Calculations on CuZn₆Be₆SnS₁₄ [P1] with r2SCANh yield a conventional cell volume of 987.8 Å³ and a number of atoms in the cell of 56.
Calculations on HfSi₄C₅ [I-4] with PBEsol yield a conventional cell volume of 225.8 Å³ and a number of atoms in the cell of 20.
Calculations on Nb₇Ge [I4/mmm] with r2SCAN yield a conventional cell volume of 282.5 Å³ and a number of formula units Z of 2.
With HSE06, we obtain for ZrCo₂BSi [I4mm] a conventional cell volume (10 atoms) of 115.6 Å³ and a volume per atom of 11.56 Å³.
Calculations on C20H12N4S4 [C2/c] with r2SCAN+D3(BJ) yield a conventional cell volume of 1745 Å³, a number of formula units Z of 4 and a volume per atom of 10.91 Å³.
Calculations on SrGaGeH [P3m1] with PBEsol yield a conventional cell volume (Z = 1) of 74.25 Å³.
With r2SCAN, we obtain for Co₃WN₅ [P-1] a conventional cell volume of 925.2 Å³ and a number of atoms in the cell of 72.
Calculations on Sb [Pm-3m] with LAK yield a conventional cell volume of 31.49 Å³, a number of atoms in the cell of 1 and a volume per atom of 31.49 Å³.
With PET-OMat-S (machine-learned potential), we obtain for CeNiGa [P-62m] a conventional cell volume (9 atoms) of 165.2 Å³.
Calculations on Ba₂HfO₄ [Pbam] with PBEsol yield a conventional cell volume of 229.9 Å³ and a number of formula units Z of 2.
With LDA, we obtain for B₂Te₃ [R-3c] a conventional cell volume (hexagonal axes, Z = 6) of 754.3 Å³.
With EAM (force field), we obtain for Ag7Al3 [Pmm2] a conventional cell volume of 168.7 Å³, a number of formula units Z of 1 and a volume per atom of 16.87 Å³.